TASK gives AgLaCaS3 in P2_1/m an electron band mass of 0.56 m0.
r2SCAN predicts that Pt2HfSc3 in Pmc2_1 has a density of states at the Fermi level of 0.84 per eV per atom.